We ran r2SCAN+rVV10 with HSE06 band edges on orthorhombic PtSi(100)/orthorhombic Cu₂ZnSiS₄(010) (remark: this method failed a lab check: a barrier's change between two metals on one substrate) and found that its electron barrier is 1.84 eV and its hole barrier is 0.86 eV.

We ran r2SCAN+SOC on CuSnAsSe3 (P21/m) and found that its valence spin splitting is 0.00 meV, its valence spin splitting coefficient α is 0.00 eV Å, its conduction spin splitting is 0.00 meV and its conduction spin splitting coefficient α is 0.00 eV Å.

When Cl on O's site in geikielite (MgTiO3) (R-3) is calculated with r2SCAN with HSE06 band edges (remark: further charges may be stable), the unpaired electrons (charge +1) is 0.00 and the unpaired electrons (charge 0) is 1.

We ran r2SCAN+rVV10 on I41/amd In2S3(001) on P-4m2 Si3Ge(110) [diamond structure (100)] and found that its shortest distance across is 2.16 Å and its interface dipole is 0.45 eV.

When UCsOBr₄ (C2/m, #12) is calculated with r2SCAN+rVV10, the field gradient Vzz (Cs) is 6.30 ×10²¹ V/m², the field gradient's asymmetry (Cs) is 0.69, the quadrupole coupling size (Cs) is 0.523 MHz, the highest NQR line (Cs) is 0.106 MHz, the field gradient Vzz (O) is 2.47 ×10²¹ V/m² and the field gradient's asymmetry (O) is 0.15.

We ran DD-RSH-CAM on a substitutional Zr impurity at the La site in NbMg₂LaN₄ (Pmn2₁, #31) (remark: further charges may be stable) and found that its transition level above valence band (+1/0) is 3.53 eV and its transition level below conduction band (+1/0) is 0.43 eV.

We ran r2SCAN shifted to the HSE06 gap on CaFe2O4-type strontium yttrium oxide and found that its onset of direct absorption at 1 per μm is 5.96 eV, its calculated onset above band gap is 0.66 eV, its onset of direct absorption at 10 per μm is 6.46 eV, its direct absorption at 589 nm is 0.00 per μm and its efficiency of an ideal solar cell 0.5 μm thick by direct absorption is 0.0 %.

When ZnIrBa₂O₆ (Fm3̄m, #225) (-1% biaxial strain parallel to (001)) is calculated with HSE (remark: not the ground state), the calculated band gap is 1.49 eV.

We ran vdW-DF3-opt1 on CaAgTeI (R-3m) and found that its volume is 31.6 Å³ per atom.

We ran r²SCAN on SnZn₂GeN₄ (Pmn2₁, #31) (T/K = 600) and found that its frequency below which heat is carried in 100 nm grains (50%) is 89 cm-1 and its frequency below which heat is carried in 100 nm grains (90%) is 200 cm-1.

We ran derived from HSE06, and from the study of self-trapping (r2SCAN, with the carrier's self-interaction removed), with any spin-orbit correction on calcium carbonate (P1̄, #2) and found that its calculated band gap, with any spin-orbit shift, less the depth of the self-trapped hole's level is 4.42 eV.

We ran r2SCAN+rVV10 on AlHTe (I2₁2₁2₁, #24) and found that its volume is 24.2 Å³ per atom.

We ran r2SCAN+rVV10 on Sn₃PbCl₈ (Pm3̄m, #221) and found that its mean Bader basin volume (Pb) is 23.2 Å³, its mean Bader basin volume (Sn) is 22.0 Å³ and its mean Bader basin volume (Cl) is 28.8 Å³.

We ran r²SCAN on SnAl₅Ba₅ (P6̄m2, #187) and found that its permittivity at 633 nm (ε1) is 2.3 and its permittivity at 633 nm (ε2) is 19.

We ran r²SCAN on Pt₃Rh₂Fe₃ (Immm, #71) and found that its field gradient Vzz (Rh) is -1.82 ×10²¹ V/m².

We ran r²SCAN on Ag₃SbO₄ (P4₁, #76) and found that its energy of formation is -0.77 eV per atom.

We ran PET-OMAD-S (machine-learned potential) on ZnPb₃SeTe₃ (Amm2, #38) and found that its lowest optical phonon at the zone centre (negative if imaginary) is 27.92 cm⁻¹.

We ran LDA on PdCoMnV (Pmmm, #47) (remark: doubtful) and found that its lowest optical phonon at the zone centre (negative if imaginary) is 135.9 cm⁻¹.

When Co₂FeTa₂Ti₅ (P4/mbm, #127) is calculated with r²SCAN, the states at the Fermi level is 0.94 per eV per atom.

When Mg₄Ca₂Te₃S₃ (C2/m, #12) is calculated with GAM, the mean electron mass is 0.46 electron masses.

We ran HSE on the (110) surface of bixbyite holmium oxide (outermost layer Ho, subsurface Ho₃O₆, from the bulk band edges) (remark: 4f levels left out) and found that its surface electron affinity is 0.31 eV.

We ran r2SCAN+U+rVV10 on K4W2OCl10 (I4/mmm) and found that its sizes of spin moments (with spin-orbit coupling, W) is 0.83 μB and its sizes of spin moments (with spin-orbit coupling, O) is 0.27 μB.

When Dy₂TbLi₃Se₆ (C2/m, #12) is calculated with HSE (remark: 4f levels left out), the calculated band gap is 2.33 eV.

When RhCa₂SrBa (P4/mmm, #123) is calculated with r²SCAN, the field gradient Vzz (Ba) is -3.79 ×10²¹ V/m², the field gradient's asymmetry (Ba) is 0.00, the quadrupole coupling size (Ba) is 21.6 MHz, the highest NQR line (Ba) is 10.8 MHz, the field gradient Vzz (Sr) is -0.86 ×10²¹ V/m² and the field gradient's asymmetry (Sr) is 0.00.